First-principles data

## Cs₂Na₂CeS₄ [C2/m]
r2SCAN+rVV10 results
unit cell volume: 517.9 Å³
number of atoms in the cell: 18

## CaCu5 [P6/mmm]
DFT (r2SCAN) results
unit cell volume: 88.44 Å³
number of formula units Z: 1

## CaIr₂Ga₂ [Fddd]
DFT (r2SCAN) results
volume of the conventional unit cell (40 atoms): 772.4 Å³

## Cs₃LiV₂Cl₉ [C2/m]
r2SCAN+U+rVV10 results
cell volume (30 atoms): 758.7 Å³